{"compound": "SrDy2S4", "space_group": "Pnma, No. 62", "method": "r²SCAN", "electron Frohlich coupling": 1.81, "electron polaron binding [meV]": 63, "electron polaron mass [m_e]": 0.75, "hole Frohlich coupling": 2.51, "hole polaron binding [meV]": 91, "mean longitudinal polar phonon [meV]": 34}
{"compound": "NaAc2USe6", "space_group": "R3, No. 146", "method": "r2SCAN+rVV10", "electrons per atom (filled shells, Se 4p)": 4.5, "band centre from the valence band top (filled shells, Se 4p) [eV]": -1.58}
{"compound": "La2Ni16Cu", "space_group": "R3m", "method": "r²SCAN", "field gradient Vzz (Cu) [×10²¹ V/m²]": 2.27, "field gradient's asymmetry (Cu)": 0.00, "quadrupole coupling size (Cu) [MHz]": 12.1, "highest NQR line (Cu) [MHz]": 6.04}
{"compound": "Al4NAs2P", "space_group": "R3m, No. 160", "method": "GFN1-xTB (tight binding)", "volume [Å³ per atom]": 19.2}
{"compound": "Y2Co2CIn2", "space_group": "C2/m, No. 12", "system": "under 2.5 GPa pressure", "method": "r²SCAN", "volume [Å³ per atom]": 18.2}
{"compound": "NaNp2F9", "space_group": "Pnma, No. 62", "method": "r²SCAN", "magnetisation [T]": 0.42}
{"compound": "Fm-3m TaN(100) on I41/amd ScVO4(110)", "method": "r2SCAN+rVV10", "remark": "this method failed a lab check: work of separation", "work of separation [J/m²]": 1.71}
{"compound": "SnS2", "space_group": "R-3m, No. 166", "system": "Cl_S, 6c site (0, 0, 0.36), most favorable growth conditions for this defect", "method": "r2SCAN+rVV10 with HSE06 band edges", "remark": "further charges may be stable", "formation energy with Fermi level at valence band top (charge +1) [eV]": -1.14}